{"formula": "BaSrPtTe", "sg": "F-43m, No. 216", "xc": "r2SCAN+rVV10", "cell volume [Å³]": 488.5, "number of formula units Z": 4, "volume per atom [Å³]": 30.53}
{"formula": "TiW8Si", "sg": "Cmmm, No. 65", "xc": "r2SCAN", "unit cell volume (20 atoms) [Å³]": 310.6}
{"formula": "GaBN2", "sg": "P-6m2", "xc": "LDA", "unit cell volume [Å³]": 48.89, "number of formula units Z": 1, "volume per atom [Å³]": 12.22}
{"formula": "Zn15TcO16", "sg": "Cm, No. 8", "xc": "r2SCAN", "unit cell volume [Å³]": 770.6, "number of formula units Z": 2}